DFT results

Sr2Cd2In6O12Te (space group Fmm2) was studied in DFT (r2SCAN) (remark: doubtful), where its direction-averaged optical dielectric constant equals 3.695 and its direction-averaged n(0) equals 1.922.
AuInTe2 (space group I-42m) was studied in r2SCAN+rVV10 and r2SCAN, where its longitudinal e_max equals 0.01 C/m², its magnitude of the piezoelectric charge constant under hydrostatic pressure equals 0.0 pC/N, its maximum thickness-mode electromechanical coupling coefficient k_t² equals 0.0 %, its largest squared electromechanical coupling factor for thickness-shear vibration equals 0.0 %, its max. e31,f (clamped film) equals 0.02 C/m² and its maximum piezoelectric energy-harvesting figure of merit (FOM) equals 0.01 GPa.
Within hybrid DFT (HSE06), EuB12H12 (space group P31c) is found to have a theoretical direct band gap of 4.66 eV.
Within DFT (r2SCAN), La2RhPd3Ge4 (space group P-4m2) is found to have a shortest Pd–Ge distance of 2.52 angstrom, a shortest Rh–Ge distance of 2.52 angstrom and a shortest La–Pd distance of 3.30 angstrom.
La3Rh2Ge4 (space group C2/m) was studied in DFT (r2SCAN), where its average volume per atom equals 22.3 Å³/atom.
Within r2SCAN+rVV10, InW3Te3 (space group P6_3/m) is found to have a real dielectric function ε1(633 nm) of 21 and a dielectric loss factor ε″ at 633 nm wavelength of 15.
Ti2Si (space group P63/mmc) was studied in DFT (r2SCAN), where its CIELAB lightness L* equals 78, its a* equals -2, its b* equals 2 and its C* equals 3.
Within r2SCAN+rVV10, a (100)-oriented surface of In3BiTe (space group P2_1/m) (top layer In, then Bi and, on the other side, top layer In, then Te) is found to have an average surface energy of the two slab faces of 0.39 J/m^2 and a mean direction-averaged surface stress (tensile positive) of 0.1 N/m.